{"compound": "BaMnGa2Ge", "space_group": "P4/mmm", "method": "DFT-r2SCAN", "modulus of rigidity [GPa]": 38.7, "modulus of elasticity [GPa]": 93.4, "Poisson coefficient": 0.21, "mass density [g cm⁻³]": 6.08, "bulk modulus −V(∂P/∂V) [GPa]": 53.2, "universal anisotropic index": 1.9}
{"compound": "VPd5Cu2", "space_group": "Pbam", "method": "DFT-r2SCAN", "shortest V–Pd bond length [Å]": 2.57, "shortest Pd–Cu bond length [Å]": 2.64}
{"compound": "cubic YOs2", "space_group": "Fd-3m", "method": "PET-MAD-S 1.6 (machine-learned potential)", "arithmetic mean of the Voigt and Reuss shear moduli [GPa]": 50.01, "Young's modulus E in the Hill approximation [GPa]": 136.8, "elastic tensor component C11 [GPa]": 218.3, "elastic tensor component C12 [GPa]": 150.6, "elastic tensor component C44 [GPa]": 64.94, "ν_VRH": 0.368}
{"compound": "ScPt3 on GaN(000-1)", "method": "DFT-r2SCAN", "γ_int [J m⁻²]": 1.41}
{"compound": "Pm-3m YAg(111)/R-3m Bi2Te3(0001) interface", "method": "r2SCAN+rVV10", "remark": "this method failed a lab check: work of separation", "ideal work of separation (W_sep) [J m⁻²]": 2.30}
{"compound": "monoclinic Cu2InGaTe2Se2", "space_group": "C2", "method": "r2SCAN+rVV10", "bulk modulus divided by modulus of rigidity": 2.41, "longitudinal speed of sound [km s⁻¹]": 4.00, "transverse sound velocity [km s⁻¹]": 2.07, "Debye velocity [km s⁻¹]": 2.31, "Debye temperature TD [K]": 234, "minimal lattice thermal conductivity (k_min) [W/(m·K)]": 0.52}
{"compound": "triclinic RbLiH2Br2Cl2", "space_group": "P1", "method": "DFT-HSE06", "mass density [g cm⁻³]": 2.463, "mean nearest-neighbour distance [Å]": 1.927, "a-axis lattice constant [Å]": 6.449, "b-axis lattice constant [Å]": 7.071, "length of lattice vector c [Å]": 10.72}
{"compound": "rhombohedral Sc2Al2GaN5", "space_group": "R-3m", "method": "PBEsol0", "lowest zone-centre optic mode frequency (negative when imaginary) [cm^-1]": 123.8}
{"compound": "tetragonal NiZn2Si", "space_group": "I4/mmm", "system": "on the lattice of NiCu2Si", "method": "DFT-r2SCAN", "calculated Eg [eV]": 0.00}
{"compound": "monoclinic Ag2HgSnSe2S2", "space_group": "C2", "method": "r2SCAN+rVV10", "average on-site harmonic force constant for silver [N/m]": 51, "average on-site harmonic force constant for mercury [N/m]": 63, "average on-site harmonic force constant for tin [N/m]": 195, "average on-site harmonic force constant for selenium [N/m]": 113, "average on-site harmonic force constant for sulfur [N/m]": 123}
{"compound": "orthorhombic SmPtGe", "space_group": "Pnma", "method": "DFT-r2SCAN", "C44 [GPa]": 73.3, "C55 [GPa]": 61.5, "C66 [GPa]": 48.1}
{"compound": "NaScSn2Cl8", "space_group": "P2/m", "method": "r2SCAN + SOC", "VB spin splitting [meV]": 0.00, "linear spin-splitting coefficient for holes [eV Å]": 0.00, "spin splitting of the conduction band [meV]": 0.00, "spin-splitting coefficient α for conduction electrons [eV Å]": 0.00}